PBE+U predicts that Na2Cr6O13 in C2/m, No. 12 has a unit cell volume of 504.4 Å³, a number of atoms in the cell of 42 and a volume per atom of 12.01 Å³.